DFT results

Q: What does DFT-r2SCAN give for ZrAl8C7 (space group R-3m)?
A: The elastic compliance sum S11 + S12 at 0 K is 2.22 1/TPa, the elastic compliance S13 at 0 K is -0.36 1/TPa and the elastic compliance S33 at 0 K is 2.74 1/TPa.

Task: estimate the DFT-r2SCAN result for Ba4Hf3O10 (space group I4/mmm).
Answer: elastic compliance sum S11 + S12 at 0 K 3.17 1/TPa, elastic compliance S13 at 0 K -0.96 1/TPa and elastic compliance S33 at 0 K 4.64 1/TPa

Task: estimate the DFT-r2SCAN result for tetragonal Cr3SnN (space group No. 115).
Answer: elastic compliance sum S11 + S12 at 0 K 5.02 1/TPa, elastic compliance S13 at 0 K -1.72 1/TPa and elastic compliance S33 at 0 K 5.92 1/TPa

Task: estimate the DFT-r2SCAN result for Pb4ZrTi3O12 (space group I4mm).
Answer: elastic compliance sum S11 + S12 at 0 K 7.40 1/TPa, elastic compliance S13 at 0 K -9.59 1/TPa and elastic compliance S33 at 0 K 42.8 1/TPa

Task: estimate the DFT-r2SCAN result for orthorhombic ZrCuSi (space group No. 62).
Answer: elastic compliance S11 at 0 K 4.79 1/TPa, elastic compliance S22 at 0 K 5.52 1/TPa, elastic compliance S33 at 0 K 5.87 1/TPa, elastic compliance S12 at 0 K -1.25 1/TPa, elastic compliance S13 at 0 K -1.15 1/TPa and elastic compliance S23 at 0 K -2.40 1/TPa

Q: What does DFT-r2SCAN give for hexagonal YTa7O19 (space group No. 188)?
A: The elastic compliance sum S11 + S12 at 0 K is 2.18 1/TPa, the elastic compliance S13 at 0 K is -0.56 1/TPa and the elastic compliance S33 at 0 K is 2.88 1/TPa.